{"formula": "Mg2RhIn3", "sg": "Pmma", "xc": "r²SCAN", "DOS at EF [per eV per atom]": 0.31}
{"formula": "Zr3Cu4Al2", "sg": "C2/m, monoclinic", "xc": "r²SCAN", "DOS at EF [per eV per atom]": 0.70}
{"formula": "MnFe7", "sg": "I4/mmm, tetragonal", "xc": "r²SCAN", "DOS at EF [per eV per atom]": 0.66}
{"formula": "La3SeS2", "sg": "P-3m1", "xc": "r²SCAN+rVV10", "DOS at EF [per eV per atom]": 0.58}